When Sr2AuTe in Cmcm is calculated with r2SCAN+rVV10, the plasma frequency is 2.84 eV, the rms Fermi velocity is 4.90 ×10⁵ m/s, the resistivity times mean free path is 32.8 ×10⁻¹⁶ Ω m², the lowest plasma frequency is 0.83 eV, the highest plasma frequency is 3.65 eV and the resistivity times mean free path along best axis is 20.9 ×10⁻¹⁶ Ω m².